Simulation summary

Crystal & Space group & Theory & Remark & Result \\
\hline
BaSrMgAsP & Cmc21 & r2SCAN+rVV10 & - & bulk over shear modulus 1.57; longitudinal sound speed 4.49 km/s; transverse sound speed 2.64 km/s; mean sound speed 2.92 km/s; Debye temperature 282 K; minimum lattice thermal conductivity 0.57 W/(m K) \\
Cu4Ge2HI4Br & P-3m1 & HSE06+D3 & - & calculated least direct gap 1.34 eV; calculated band gap with spin-orbit coupling 1.21 eV; density 5.59 g/cm³; energy above competing phases 47 meV/atom \\
In3NAs2 & I-4m2 & r2SCAN & - & lowest optical phonon at the zone centre (negative if imaginary) 44.86 cm⁻¹ \\
AlGaBaO4 & C2 & r2SCAN & - & bulk modulus 78 GPa \\
P-3m1 ZrTe2(0001) on Fm-3m LiI(110) & - & r2SCAN+rVV10 with HSE06 band edges & this method failed a lab check: a barrier's change between two metals on one substrate & electron barrier 3.56 eV; hole barrier 1.41 eV \\
KNbO3/SrHf0.75Ti0.25O3 on SrHf0.75Ti0.25O3(001) & - & a dielectric-dependent hybrid + SOC & this method failed a lab check: barrier for electrons & electron barrier from the first layer into the second 1.691 eV \\
tetragonal MgF2(100) covered by cubic Al(111) & - & r2SCAN+rVV10 & this method failed a lab check: work of separation & work of separation 0.218 J/m² \\
GaNiPtIr & P4/nmm & HSE06 & - & calculated band gap 0.0 eV \\